First-principles data

Task: estimate the Boltzmann equation in r2SCAN+rVV10, with Hg's mass set to 89 result for Hg2SnSe4 (mercury tin selenide) (space group I-4) (temperature: 300, grain: 20, mass of: Hg, mass: 89.0).
Answer: mean phonon thermal conductivity κ_ph for 20 nm grains at 300 K from the Boltzmann transport equation with r2SCAN force constants and an altered mass for one atomic species 0.69 W/(m K)

Task: estimate the Boltzmann equation in r2SCAN+rVV10, with Cd's mass set to 65.4 result for CdIn4P4S (space group R3m) (temperature: 300, grain: 20, mass of: Cd, mass: 65.4).
Answer: mean phonon thermal conductivity κ_ph for 20 nm grains at 300 K from the Boltzmann transport equation with r2SCAN force constants and an altered mass for one atomic species 3.50 W/(m K)